When Sc4HfCo5 (P4/mmm) is calculated with DFT-r2SCAN, the Hf atomic magnetic moment μ(Hf) is -0.26 μ_B. We ran DFT-r2SCAN on AgAu₆Sn (Amm2) and found that its formation energy from the elements is 0.0 eV/atom. When Al₃Co₄Si (P4/mmm) is calculated with DFT-r2SCAN, the mean atomic volume is 11 Å^3/atom. We ran r2SCAN+rVV10 on the (001) surface of HgZn4Te5 (P21) and found that its surface energy σ is 0.3 J m⁻². We ran r2SCAN+rVV10 on K4Y3NpSe8 (R-3m) and found that its m_h* (ab plane) is 2.4 m₀ and its m*_h,∥c is 47 m₀. When As₃Ga₃InSb (Amm2) is calculated with DFT-r2SCAN (remark: doubtful: the gap is so narrow that the bands may be inverted), the conduction-band effective mass is 0.03 m₀. When Rb2HfW3O12 (R-3m) is calculated with DFT-r2SCAN, the conduction-band effective mass is 1.50 m₀. We ran DFT-r2SCAN on Ba₂Ru₂Sb₄Zn (P4mm) and found that its formation energy from the elements is -0.6 eV/atom. When a (101̄0)-oriented ordered Sc₀.₂₅In₀.₇₅N surface (P6₃mc) is calculated with DFT-r2SCAN, the surface energy σ is 1.4 J m⁻². We ran r2SCAN+SOC on holes in BiLiSr (Pnma) (remark: The undoped crystal's own electrons and holes change the coefficient by 10 μV/K or more up to 10¹⁸ per cm³ at 600 K and up to 10¹⁹ at 900 K, and the second set's often at heavier doping and lower temperature too. Those values hang on the gap, and on giving electrons and holes the same relaxation time. r2SCAN usually makes a gap too narrow) and found that its thermoelectric power at 300 K and a carrier density of 1e+18 cm⁻³ is 313 μV K⁻¹, its thermoelectric power at 300 K and a carrier density of 1e+19 cm⁻³ is 150 μV K⁻¹ and its thermoelectric power at 300 K and a carrier density of 1e+20 cm⁻³ is 54 μV K⁻¹. We ran DFT (LDA) on a Sb-on-Te substitution (site 1 of 2) in ordered PbSe₀.₆₂₅Te₀.₃₇₅ (C2/m) (substituted fraction x = 1/9) and found that its calculated widest band gap in the vicinity of the Fermi level is 0.374 eV and its calculated E_LUMO − E_HOMO is 0.000 eV. We ran r2SCAN with HSE06 band edges on a vanadium-on-Y substitution in BaF₂O₇Si₂Y₂ (P1̄) (on the 2i (0.17, 0.2, 0.62) site) and found that its unpaired-spin count for q = +2 is 0.00, its unpaired-spin count for q = +1 is 1, its unpaired-spin count for q = 0 is 2 and its unpaired-spin count for q = -1 is 3.